{"compound": "yttrium gallium oxide (Y₃GaO₆)", "space_group": "Cmc2₁", "method": "r²SCAN", "largest ω_LO among the polar modes [1/cm]": 693}
{"compound": "magnesium zinc manganese sulfide (MgZn₂MnS₄)", "space_group": "I4̄2m", "method": "r2SCAN and HSE06", "largest ω_LO among the polar modes [1/cm]": 393}
{"compound": "Sr3Al4O9", "space_group": "P-1", "method": "r²SCAN", "largest ω_LO among the polar modes [1/cm]": 909}
{"compound": "Rb2CoF6", "space_group": "Fm-3m", "method": "r2SCAN+U and HSE06", "largest ω_LO among the polar modes [1/cm]": 672}
{"compound": "lutetium yttrium oxide (Lu₁₁Y₅O₂₄)", "space_group": "C2", "method": "r²SCAN", "largest ω_LO among the polar modes [1/cm]": 621}
{"compound": "copper gallium aluminum selenide (Cu₂GaAlSe₄)", "space_group": "I4̄2m", "method": "r²SCAN", "largest ω_LO among the polar modes [1/cm]": 376}
{"compound": "NH4BAsO4F", "space_group": "Cc", "method": "r2SCAN and r2SCAN+rVV10", "largest ω_LO among the polar modes [1/cm]": 3497}
{"compound": "ZnAl2SeS3", "space_group": "P1", "method": "r²SCAN", "largest ω_LO among the polar modes [1/cm]": 495}
{"compound": "copper aluminum fluoride (CuAlF₆)", "space_group": "R3̄", "method": "r2SCAN and HSE06", "largest ω_LO among the polar modes [1/cm]": 735}
{"compound": "strontium tungsten fluoride (SrWF₅)", "space_group": "C2/c", "method": "r2SCAN+U and HSE06", "largest ω_LO among the polar modes [1/cm]": 590}
{"compound": "YSi₃N₅", "space_group": "P2₁2₁2₁", "method": "r²SCAN", "largest ω_LO among the polar modes [1/cm]": 1247}
{"compound": "Ag2GaAlS4", "space_group": "I-4", "method": "r²SCAN", "largest ω_LO among the polar modes [1/cm]": 464}
{"compound": "Sr₃MgGe₂O₈", "space_group": "C2/c", "method": "r²SCAN", "largest ω_LO among the polar modes [1/cm]": 858}
{"compound": "yttrium copper scandium sulfide (YCuSc₄S₈)", "space_group": "R3m", "method": "r²SCAN", "largest ω_LO among the polar modes [1/cm]": 398}
{"compound": "barium silver titanium fluoride (BaAg₂TiF₈)", "space_group": "P2/m", "method": "r²SCAN", "largest ω_LO among the polar modes [1/cm]": 644}
{"compound": "strontium manganese tungsten oxide (Sr₂MnWO₆)", "space_group": "P2₁/c", "method": "r2SCAN+U and HSE06", "largest ω_LO among the polar modes [1/cm]": 741}
{"compound": "La2ScInO6", "space_group": "P21/c", "method": "r²SCAN", "largest ω_LO among the polar modes [1/cm]": 632}
{"compound": "Ca4GeSe5", "space_group": "I4", "method": "r2SCAN and r2SCAN+rVV10", "largest ω_LO among the polar modes [1/cm]": 259}
{"compound": "Ca4Ta6O19", "space_group": "I23", "method": "r²SCAN", "largest ω_LO among the polar modes [1/cm]": 818}
{"compound": "WSe2", "space_group": "P-6m2", "method": "r2SCAN and r2SCAN+rVV10", "largest ω_LO among the polar modes [1/cm]": 310}
{"compound": "Cs2SO4", "space_group": "Pnma", "method": "r²SCAN", "largest ω_LO among the polar modes [1/cm]": 1152}
{"compound": "mercury(I) monofluorophosphate", "space_group": "Ibam", "method": "r²SCAN", "largest ω_LO among the polar modes [1/cm]": 1171}